First-principles data

## antiperovskite Gd₃AlC
DFT-r2SCAN results
Cv (T = 50 K): 47.5 J/(mol K)
Cv (T = 100 K): 82.0 J/(mol K)
Cv (T = 200 K): 107.0 J/(mol K)
Cv (T = 298 K): 115.5 J/(mol K)
Cv (T = 600 K): 122.0 J/(mol K)
Cv (T = 1000 K): 124.0 J/(mol K)

## MgCdSe₂ (Pc, monoclinic)
r²SCAN+rVV10 results
Cv (T = 50 K): 37.6 J/(mol K)
Cv (T = 100 K): 66.8 J/(mol K)
Cv (T = 200 K): 88.4 J/(mol K)
Cv (T = 298 K): 94.0 J/(mol K)
Cv (T = 600 K): 98.4 J/(mol K)
Cv (T = 1000 K): 99.2 J/(mol K)

## MnCr₂F₈ (I-42m, tetragonal)
r²SCAN+U results
Cv (T = 50 K): 31 J/(mol K)
Cv (T = 100 K): 96 J/(mol K)
Cv (T = 200 K): 184 J/(mol K)
Cv (T = 298 K): 223 J/(mol K)
Cv (T = 600 K): 260 J/(mol K)
Cv (T = 1000 K): 268 J/(mol K)

## Mn₃Ni (P6₃/mmc, hexagonal)
DFT-r2SCAN results
Cv (T = 50 K): 19.2 J/(mol K)
Cv (T = 100 K): 57.2 J/(mol K)
Cv (T = 200 K): 85.6 J/(mol K)
Cv (T = 298 K): 92.8 J/(mol K)
Cv (T = 600 K): 98.0 J/(mol K)
Cv (T = 1000 K): 99.2 J/(mol K)

## BaPr₂Sc₂O₇ (P4₂/mnm, tetragonal)
DFT-r2SCAN results
Cv (T = 50 K): 43 J/(mol K)
Cv (T = 100 K): 113 J/(mol K)
Cv (T = 200 K): 204 J/(mol K)
Cv (T = 298 K): 246 J/(mol K)
Cv (T = 600 K): 283 J/(mol K)
Cv (T = 1000 K): 294 J/(mol K)

## Sr₃GeTe₄ (Pmn2₁, orthorhombic)
r²SCAN+rVV10 results
Cv (T = 50 K): 110.4 J/(mol K)
Cv (T = 100 K): 167.2 J/(mol K)
Cv (T = 200 K): 190.4 J/(mol K)
Cv (T = 298 K): 195.2 J/(mol K)
Cv (T = 600 K): 198.4 J/(mol K)
Cv (T = 1000 K): 199.2 J/(mol K)

## Rh2O3(III)-type indium oxide (In2O3)
DFT-r2SCAN results
Cv (T = 50 K): 15.5 J/(mol K)
Cv (T = 100 K): 42.0 J/(mol K)
Cv (T = 200 K): 80.5 J/(mol K)
Cv (T = 298 K): 99.5 J/(mol K)
Cv (T = 600 K): 117.5 J/(mol K)
Cv (T = 1000 K): 122.0 J/(mol K)
lab value: In2O3 (Ia-3): heat capacity = 92 J/(mol K) (298.15 K)

## Ag2GaAlS4 (I-4)
DFT-r2SCAN results
Cv (T = 50 K): 60.0 J/(mol K)
Cv (T = 100 K): 107.2 J/(mol K)
Cv (T = 200 K): 159.2 J/(mol K)
Cv (T = 298 K): 178.4 J/(mol K)
Cv (T = 600 K): 193.6 J/(mol K)
Cv (T = 1000 K): 197.6 J/(mol K)

## LiAuS (Fddd, orthorhombic)
DFT-r2SCAN results
Cv (T = 50 K): 24.6 J/(mol K)
Cv (T = 100 K): 41.7 J/(mol K)
Cv (T = 200 K): 61.5 J/(mol K)
Cv (T = 298 K): 68.1 J/(mol K)
Cv (T = 600 K): 72.9 J/(mol K)
Cv (T = 1000 K): 74.1 J/(mol K)

## calcium superoxide (Ca(O2)2) (P2/m, monoclinic)
r²SCAN+rVV10 results
Cv (T = 50 K): 31.5 J/(mol K)
Cv (T = 100 K): 61.5 J/(mol K)
Cv (T = 200 K): 90.5 J/(mol K)
Cv (T = 298 K): 101.5 J/(mol K)
Cv (T = 600 K): 114.5 J/(mol K)
Cv (T = 1000 K): 120.0 J/(mol K)

## stillwellite-type barium borophosphate (BaBPO5)
DFT-r2SCAN results
Cv (T = 50 K): 24.8 J/(mol K)
Cv (T = 100 K): 53.6 J/(mol K)
Cv (T = 200 K): 93.6 J/(mol K)
Cv (T = 298 K): 122.4 J/(mol K)
Cv (T = 600 K): 168.0 J/(mol K)
Cv (T = 1000 K): 186.4 J/(mol K)

## MgZn₂S₃ (Imm2, orthorhombic)
DFT-r2SCAN results
Cv (T = 50 K): 31.8 J/(mol K)
Cv (T = 100 K): 72.6 J/(mol K)
Cv (T = 200 K): 117.6 J/(mol K)
Cv (T = 298 K): 133.8 J/(mol K)
Cv (T = 600 K): 145.2 J/(mol K)
Cv (T = 1000 K): 148.2 J/(mol K)